DFT results

crystal  symmetry  functional  result
calcium lanthanum cobalt phosphide Ca₃LaCo₈P₈  #123  DFT-r2SCAN  DOS at EF 0.50 per eV per atom
lead indium protactinium chloride PbIn₂PaCl₈  #10  r2SCAN+rVV10 shifted to the HSE06 gap  long-wavelength index of refraction 1.87; high-frequency relative permittivity 3.49; refractive index at a wavelength of 589 nm 1.91; birefringence in the long-wavelength limit 0.113; birefringence value (Δn) at λ = 589 nm 0.125; Vd 29